Computed values

r²SCAN predicts that TaFeCoPt (No. 47) has a sizes of spin moments (with spin-orbit coupling, Ta) of 0.44 μB, a sizes of spin moments (with spin-orbit coupling, Fe) of 2.32 μB, a sizes of spin moments (with spin-orbit coupling, Co) of 0.55 μB and a net spin moment (with spin-orbit coupling) of 1.97 μB per formula unit.
r2SCAN+U predicts that Ca2NiAtO6 (No. 14) has a sizes of spin moments (with spin-orbit coupling, Ni) of 1.59 μB and a net spin moment (with spin-orbit coupling) of 1.00 μB per formula unit.